{"compound": "Ta₂NbIn", "space_group": "P4/mmm", "method": "r2SCAN meta-GGA", "reflectivity at 450 nm [%]": 54, "reflectivity at 550 nm [%]": 51, "reflectivity at 633 nm [%]": 54, "reflectivity at 650 nm [%]": 55}
{"compound": "Cu₂Ga₃", "space_group": "C2/c", "method": "r2SCAN meta-GGA", "imaginary part of the dielectric constant due to interband transitions at 0.5 eV": 116, "imaginary part of the dielectric constant due to interband transitions at 0.75 eV": 67, "imaginary part of the dielectric constant due to interband transitions at 1 eV": 53, "imaginary part of the dielectric constant due to interband transitions at 1.25 eV": 50, "imaginary part of the dielectric constant due to interband transitions at 1.5 eV": 39, "imaginary part of the dielectric constant due to interband transitions at 2 eV": 26}
{"compound": "LaTc₄Ge₂", "space_group": "Cmmm", "method": "r2SCAN meta-GGA", "electric field gradient V_zz at La [×10²¹ V/m²]": -6.59, "asymmetry parameter of the electric field gradient at La": 0.04, "unsigned quadrupole coupling constant (QCC) of La [MHz]": 32.8, "highest zero-field quadrupole resonance frequency of the La nuclei [MHz]": 7.04, "electric field gradient V_zz at Ge [×10²¹ V/m²]": 7.34, "asymmetry parameter of the electric field gradient at Ge": 0.06}
{"compound": "Pd₂Se₃", "space_group": "Cmcm", "method": "r2SCAN+rVV10", "lattice vibrational free energy at 50 K [meV per atom]": 28, "lattice vibrational free energy at 100 K [meV per atom]": 23, "lattice vibrational free energy at 200 K [meV per atom]": 1, "lattice vibrational free energy at 298 K [meV per atom]": -32, "lattice vibrational free energy at 600 K [meV per atom]": -176, "lattice vibrational free energy at 1000 K [meV per atom]": -426}
{"compound": "Nb₅P₄", "space_group": "I4/m", "method": "r2SCAN meta-GGA", "electric field gradient V_zz at P [×10²¹ V/m²]": -2.16, "asymmetry parameter of the electric field gradient at P": 0.23}
{"compound": "Ta₄NbSn₂", "space_group": "R-3m", "method": "r2SCAN meta-GGA", "reflectivity at 450 nm [%]": 50, "reflectivity at 550 nm [%]": 49, "reflectivity at 633 nm [%]": 53, "reflectivity at 650 nm [%]": 54}
{"compound": "LaCrMoO₆", "space_group": "P-31c", "method": "r2SCAN+U", "enthalpy of formation [eV atom⁻¹]": -2.6}
{"compound": "K₂Cu₂NiF₆", "space_group": "C2/m", "method": "r2SCAN+U", "n-type DOS effective mass [mₑ]": 0.73, "effective density of states in the conduction band at 300 K [cm^-3]": 1.6e+19, "spacing of the two lowest conduction bands in the spin channel of the CBM [eV]": 0.71, "hole effective mass [mₑ]": 40, "m_dh* [mₑ]": 19, "hole effective density of states (Nv) at 300 K [cm^-3]": 2.1e+21}
{"compound": "Bi₄As₂Se₃", "space_group": "P-3m1", "system": "uniaxial strain ε = -2% along [1-100]", "method": "r2SCAN+D3(BJ)", "elastic strain energy [meV per atom]": 2.846, "stress along the uniaxial loading direction (positive for tension) [GPa]": -1.617}
{"compound": "Li₄Ag₃", "space_group": "I4/mmm", "system": "at the lattice parameters of Mg₄Ag₃", "method": "AM05", "density of states N(E) averaged over approximately E_F ± 0.2 eV [states/eV per atom]": 0.334}
{"compound": "Ho₃GaS₆", "space_group": "Cmc2₁", "method": "r2SCAN meta-GGA", "single-axis rms displacement u_rms (Ho, 298 K) [angstrom]": 0.086, "single-axis rms displacement u_rms (Ga, 298 K) [angstrom]": 0.090, "single-axis rms displacement u_rms (S, 298 K) [angstrom]": 0.089}
{"compound": "NaInSi₂O₆ clinopyroxene", "system": "T/K = 600", "method": "r2SCAN meta-GGA", "a-axis κ_ph within one 100 nm crystallite [W/(m·K)]": 1.7, "b-axis κ_ph within one 100 nm crystallite [W/(m·K)]": 1.6, "intragranular κ_lat along the c axis (grain size 100 nm) [W/(m·K)]": 3.5}